La₂OSe₂ (Pnma, No. 62), 600 K; r2SCAN+rVV10; median mean free path of heat-carrying phonons: 9.5 nm; median group speed of heat-conducting phonon modes: 1.9 km s⁻¹; median lifetime of the phonons responsible for heat conduction: 4.9 ps
CoSb2O4 (P42/m), at 300 K; r2SCAN+U; median mean free path of heat-carrying phonons: 16 nm; median group speed of heat-conducting phonon modes: 1.9 km s⁻¹; median lifetime of the phonons responsible for heat conduction: 8.3 ps
SnMn₂S₆ (C2/m, No. 12), 600 K; r2SCAN+rVV10; median mean free path of heat-carrying phonons: 30 nm; median group speed of heat-conducting phonon modes: 3.1 km s⁻¹; median lifetime of the phonons responsible for heat conduction: 8.0 ps
GaPdNiF₆ (C2/c, No. 15), 600 K; r2SCAN+U; median mean free path of heat-carrying phonons: 5.8 nm; median group speed of heat-conducting phonon modes: 1.8 km s⁻¹; median lifetime of the phonons responsible for heat conduction: 3.3 ps